DFT results

Q: What does PBE give for Pb2ZnTe3 (space group I4/mmm)?
A: The unit cell volume is 386.2 Å³, the number of atoms in the cell is 12 and the volume per atom is 32.18 Å³.